Simulation summary

When Ti2Ni9Ga (P4/mmm) is calculated with r2SCAN, the CIE 1976 lightness is 85, the CIELAB red-green coordinate a* is 1, the CIELAB b* (+ yellow, − blue) is 1 and the C* is 2.
When Sc2RhAl (P4/mmm) is calculated with r2SCAN, the CIE 1976 lightness is 75, the CIELAB red-green coordinate a* is 1, the CIELAB b* (+ yellow, − blue) is 2 and the C* is 2.
When hexagonal Ta2RhAl3 (P63/mmc) is calculated with r2SCAN, the CIE 1976 lightness is 75, the CIELAB red-green coordinate a* is 2, the CIELAB b* (+ yellow, − blue) is -1 and the C* is 2.
We ran r2SCAN on tetragonal SrMg4In8 (I4/mmm) and found that its CIE 1976 lightness is 90, its CIELAB red-green coordinate a* is 0.00, its CIELAB b* (+ yellow, − blue) is -2 and its C* is 2.
When tetragonal Ca4Pd3Zn (I4/mcm) is calculated with r2SCAN, the CIE 1976 lightness is 80, the CIELAB red-green coordinate a* is 1, the CIELAB b* (+ yellow, − blue) is 11 and the C* is 11.
When LaPdSn3 (I4mm) is calculated with r2SCAN, the CIE 1976 lightness is 81, the CIELAB red-green coordinate a* is 0.00, the CIELAB b* (+ yellow, − blue) is 0.00 and the C* is 0.00.
We ran r2SCAN on orthorhombic TiNi4Zn3 (Pmma) and found that its CIE 1976 lightness is 80, its CIELAB red-green coordinate a* is -2, its CIELAB b* (+ yellow, − blue) is 1 and its C* is 2.
We ran r2SCAN on tetragonal LaNiRhSnP (P4/nmm) and found that its CIE 1976 lightness is 72, its CIELAB red-green coordinate a* is 1, its CIELAB b* (+ yellow, − blue) is 2 and its C* is 2.